Computed values

Co2MnSn (P4/mmm); DFT (PBEsol); cell volume V 51.76 Å³; number of formula units Z 1
GaGeSSb (P3m1); rVV10; cell volume V (Z = 1) 106.5 Å³
Ba2IN (P-3m1); r²SCAN+rVV10; cell volume V 122.5 Å³; number of formula units Z 1
Nb2Se6Ti (C2/m); rVV10; cell volume V (Z = 2) 406.6 Å³
aluminum sulfide (R-3c); r²SCAN+rVV10; cell volume V (hexagonal axes) 512.4 Å³; number of atoms in the cell 30
F6InSc (R-3); DFT (r2SCAN); cell volume V (hexagonal axes) 367.8 Å³; number of formula units Z 3
R8 silicon; DFT (PBEsol); cell volume V (hexagonal axes, 24 atoms) 425.5 Å³
AuCl5Cs6 (C2/m); r²SCAN+rVV10; cell volume V (24 atoms) 1010 Å³
magnesium telluride (F-43m); PW91; cell volume V (Z = 4) 279.0 Å³
Ni2Sc2Te (P-6m2); DFT (r2SCAN); cell volume V 96.68 Å³; number of atoms in the cell 5; volume per atom 19.34 Å³
Rb2CdSiO4 (P21); DFT (r2SCAN); cell volume V (Z = 2) 270.4 Å³
NaMgNpCl6 (P-31c); r²SCAN+rVV10; cell volume V 467.5 Å³; number of formula units Z 2; volume per atom 25.97 Å³
Br3LiV (R-3c); DFT (PBE); cell volume V (hexagonal axes) 738.6 Å³; number of atoms in the cell 30
AgAuCu2 (P3m1); vdW-DF-cx; cell volume V (Z = 1) 58.70 Å³; volume per atom 14.68 Å³
Cu4FeAs2O10 (P-1); PBE+U; cell volume V (Z = 1) 205.0 Å³
Hf2MoN4Zr (Pmm2); DFT (PBE); cell volume V (Z = 1) 91.92 Å³
CoNi9Pt2 (P4/mmm); PET-OMat-S (machine-learned potential); cell volume V 140.2 Å³; number of atoms in the cell 12; volume per atom 11.68 Å³
Ba2InLaO5 (P-42m); DFT (r2SCAN); cell volume V (Z = 1) 171.8 Å³
Cd3Se2Te (P3m1); bond-order (force field); cell volume V 177.3 Å³; number of formula units Z 1
CdO4Zn3 (P63mc); DFT (r2SCAN); cell volume V 205.4 Å³; number of formula units Z 2
Sc2Ir4GaSi3 (P-4m2); DFT (r2SCAN); cell volume V 160.6 Å³; number of atoms in the cell 10; volume per atom 16.06 Å³
cubic MnZrF6 (Fm-3m); DFT (r2SCAN); cell volume V (32 atoms) 558.1 Å³
In2NNi6 (Fm-3m); r²SCAN+rVV10; cell volume V 422.3 Å³; number of atoms in the cell 36
Cu3Ni3Si2 (R-3m); DFT (PBE); cell volume V (hexagonal axes, 24 atoms) 274.0 Å³
CaO2Zn (P-4m2); DFT (PBEsol); cell volume V 51.63 Å³; number of formula units Z 1; volume per atom 12.91 Å³
Fe4HfNb (F-43m); DFT (r2SCAN); cell volume V (24 atoms) 337.4 Å³; volume per atom 14.06 Å³
AlPd2Sr (Pmmn); N12; cell volume V 171.1 Å³; number of atoms in the cell 8
NaS2Tl (C2/m); r²SCAN-L; cell volume V (8 atoms) 176.8 Å³; volume per atom 22.10 Å³
Co3PdSi4 (Pm); revPBE; cell volume V (Z = 1) 102.2 Å³
ScCoSn (Cmcm); DFT (r2SCAN); cell volume V (Z = 4) 214.8 Å³; volume per atom 17.90 Å³
PbTb2Te (I41/amd); r²SCAN+rVV10; cell volume V (16 atoms) 479.2 Å³
ZrPd2In (P63/mmc); GAM; cell volume V (8 atoms) 156.1 Å³